Q: What does GGA-PBE give for Al4Sb3As [R3m]?
A: The unit cell volume (hexagonal axes) is 686.8 Å³ and the number of formula units Z is 3.

Q: What does GGA-PBEsol give for Cu4Mo [#139]?
A: The cell volume is 121.4 Å³ and the number of formula units Z is 2.